Calculated properties

r2SCAN meta-GGA predicts that the (111) facet of B2 RhMg (outermost layer half a layer of Rh, subsurface Mg) has a surface energy per unit area of 1.97 J m⁻².
PET-OMAD-S (machine-learned potential) predicts that the (111) facet of SnRh$_{3}$ [#221] (9.0-Å-thick slab) has a surface energy per unit area of 1.55 J m⁻².
r2SCAN meta-GGA predicts that the (11-2) surface of YTi5N4 [C2/m] has a surface energy per unit area of 1.50 J m⁻².
r2SCAN meta-GGA gives the (110) facet of CsCl-type RuTi (8.6-Å-thick slab) a surface energy per unit area of 2.80 J m⁻².
r2SCAN meta-GGA gives the (100) facet of Ir$_{2}$MgSc$_{2}$Sb$_{2}$ [#115] (remark: may be polar) a surface energy per unit area of 1.15 J m⁻².
r2SCAN meta-GGA gives the (011) facet of ReP$_{3}$ [#62] a surface energy per unit area of 1.26 J m⁻².
r2SCAN meta-GGA gives the (0001) facet of IrCo$_{5}$ [#189] a surface energy per unit area of 2.20 J m⁻².
HSE06 hybrid DFT gives the (100) facet of GaZnCa$_{6}$ [#139] (7.8-Å-thick slab) (remark: doubtful: it includes the strain energy of another functional's geometry) a surface energy per unit area of 0.56 J m⁻².
r2SCAN meta-GGA gives the (211) facet of rock-salt protactinium nitride a surface energy per unit area of 2.21 J m⁻².
r2SCAN meta-GGA gives the (105) facet of TaLi$_{2}$O$_{3}$ [#71] a surface energy per unit area of 0.99 J m⁻².
r2SCAN meta-GGA gives the (001) facet of Co$_{2}$KP$_{2}$ [#139] (spin-paired calculation) a surface energy per unit area of 0.44 J m⁻².
r2SCAN meta-GGA predicts that the (001) facet of Ga$_{2}$NiY [#63] (outermost layer Ga, subsurface YNi) has a surface energy per unit area of 1.60 J m⁻².